Computed values

r2SCAN predicts that Na₇Pd₄As (P3m1, #156) has an average interband ε_2 from 800 to 2500 nm of 26.1, a mean absorption cross section per unit volume of a small sphere in water at wavelengths from 700 to 1350 nm of 9.4 μm² per μm³ and a mean absorption cross section per unit volume of a small sphere in water at wavelengths from 400 to 700 nm of 41.2 μm² per μm³.
r2SCAN gives B20 NiSi an average interband ε_2 from 800 to 2500 nm of 43.2, a mean absorption cross section per unit volume of a small sphere in water at wavelengths from 700 to 1350 nm of 3.8 μm² per μm³ and a mean absorption cross section per unit volume of a small sphere in water at wavelengths from 400 to 700 nm of 16.9 μm² per μm³.
r2SCAN predicts that MgIr₇ (Fm3̄m, #225) has an average interband ε_2 from 800 to 2500 nm of 78.2, a mean absorption cross section per unit volume of a small sphere in water at wavelengths from 700 to 1350 nm of 2.0 μm² per μm³ and a mean absorption cross section per unit volume of a small sphere in water at wavelengths from 400 to 700 nm of 8.5 μm² per μm³.
r2SCAN gives cubic double perovskite Ba₂MgReO₆ an average interband ε_2 from 800 to 2500 nm of 0.2, a mean absorption cross section per unit volume of a small sphere in water at wavelengths from 700 to 1350 nm of 0.5 μm² per μm³ and a mean absorption cross section per unit volume of a small sphere in water at wavelengths from 400 to 700 nm of 0.6 μm² per μm³.